PET-OMat-S (machine-learned potential) run on beta-NiMn finished: unit-cell volume (2 atoms) = 24.71 Å³